Q: What does r2SCAN give for LaMgPd$_2$Ge$_2$ [No. 164]?
A: The density of states at the Fermi level is 0.50 per eV per atom.

Task: estimate the r2SCAN result for Fe3Ni2Rh [Cmmm].
Answer: density of states at the Fermi level 0.85 per eV per atom

Q: What does r2SCAN+rVV10 give for Sr2Rh3PdBi4 [P-4m2]?
A: The density of states at the Fermi level is 0.58 per eV per atom.

Task: estimate the r2SCAN result for CuMnSe2 [P-4m2].
Answer: density of states at the Fermi level 0.43 per eV per atom

Q: What does r2SCAN give for Eu$_3$TiO$_6$ [No. 36]?
A: The density of states at the Fermi level is 1.02 per eV per atom.

Q: What does r2SCAN give for Ba2Rh2Si [C2/c]?
A: The density of states at the Fermi level is 0.62 per eV per atom.

Task: estimate the r2SCAN result for potarite (PdHg) [No. 123].
Answer: density of states at the Fermi level 0.25 per eV per atom

Q: What does r2SCAN give for HfZrCTe [No. 186]?
A: The density of states at the Fermi level is 0.19 per eV per atom.

Task: estimate the r2SCAN result for Cu$_6$Zn$_6$In [No. 71].
Answer: density of states at the Fermi level 0.19 per eV per atom

Task: estimate the r2SCAN result for Hf3AuIn2 [P4/mmm].
Answer: density of states at the Fermi level 0.55 per eV per atom

Task: estimate the r2SCAN result for Fr$_2$TlF$_4$ [No. 139].
Answer: density of states at the Fermi level 0.16 per eV per atom

Task: estimate the r2SCAN result for Pd$_2$Cu$_2$Ag$_2$Au [No. 12].
Answer: density of states at the Fermi level 0.28 per eV per atom

Q: What does r2SCAN+rVV10 give for SrSn$_2$Te$_4$ [No. 63]?
A: The density of states at the Fermi level is 0.053 per eV per atom.

Q: What does r2SCAN give for Ni$_3$Cu [No. 166]?
A: The density of states at the Fermi level is 1.02 per eV per atom.

Task: estimate the r2SCAN+U result for BiMn$_6$O$_8$(PO$_4$) [No. 216].
Answer: density of states at the Fermi level 0.24 per eV per atom

Task: estimate the r2SCAN result for YMgCu$_4$ [No. 216].
Answer: density of states at the Fermi level 0.39 per eV per atom

Task: estimate the r2SCAN result for NbVAu [No. 42].
Answer: density of states at the Fermi level 0.64 per eV per atom

Q: What does r2SCAN+rVV10 give for PdPt$_3$In$_2$Te$_6$ [No. 164]?
A: The density of states at the Fermi level is 0.34 per eV per atom.

Task: estimate the r2SCAN result for Mg$_3$Ni$_{20}$P$_6$ [No. 225].
Answer: density of states at the Fermi level 0.17 per eV per atom

Task: estimate the r2SCAN+U result for MoO$_2$ (molybdenum(IV) oxide) [No. 62].
Answer: density of states at the Fermi level 0.064 per eV per atom

Q: What does r2SCAN give for CuSc7S5 [Cmcm]?
A: The density of states at the Fermi level is 0.56 per eV per atom.

Q: What does r2SCAN give for Ag$_4$AuZn$_2$ [No. 55]?
A: The density of states at the Fermi level is 0.28 per eV per atom.

Task: estimate the r2SCAN result for K$_3$Hg$_4$F$_{12}$ [No. 204].
Answer: density of states at the Fermi level 0.30 per eV per atom

Task: estimate the r2SCAN result for Y$_2$Rh$_5$Ga$_4$ [No. 69].
Answer: density of states at the Fermi level 0.46 per eV per atom

Q: What does r2SCAN give for Sc$_5$Ni$_4$Si$_6$ [No. 71]?
A: The density of states at the Fermi level is 0.27 per eV per atom.

Task: estimate the r2SCAN result for Ti$_2$SnS [No. 160].
Answer: density of states at the Fermi level 0.58 per eV per atom

Task: estimate the r2SCAN result for ReSi (rhenium monosilicide) [No. 198].
Answer: density of states at the Fermi level 0.62 per eV per atom

Q: What does r2SCAN give for Zr3CuGa3 [C2/m]?
A: The density of states at the Fermi level is 0.53 per eV per atom.

Task: estimate the r2SCAN result for Sc$_2$CoAg [No. 123].
Answer: density of states at the Fermi level 0.57 per eV per atom

Task: estimate the r2SCAN result for AuZnIn [No. 216].
Answer: density of states at the Fermi level 0.33 per eV per atom

Task: estimate the r2SCAN result for SrAsP$_2$ [No. 12].
Answer: density of states at the Fermi level 0.025 per eV per atom

Task: estimate the r2SCAN result for Hf6NiAl2 [P-62m].
Answer: density of states at the Fermi level 0.80 per eV per atom